First-principles data

According to LDA, Sc2Ti3Si4 in Pnma has an average formation energy E_f for a vacancy set of 2.55 eV.
At the r2SCAN level, Fe2NiSi3 in P212121 shows an average formation energy E_f for a vacancy set of 1.02 eV.
According to r2SCAN, Zr6Tc3Ni13Si7 in R3m has an average formation energy E_f for a vacancy set of 1.26 eV.
At the r2SCAN level, Fe4CoSi in P4/mmm shows an average formation energy E_f for a vacancy set of 1.28 eV.